{"compound": "TiTa2HfO8", "space_group": "No. 10", "method": "DFT (LDA)", "remark": "another spin order may be lower", "total spin moment [μB/formula unit]": 1.24}
{"compound": "Mn2Cd3Te5", "space_group": "No. 166", "method": "DFT (PBEsol)", "remark": "not the ground state", "magnetic moment [μB per formula unit]": 8.99}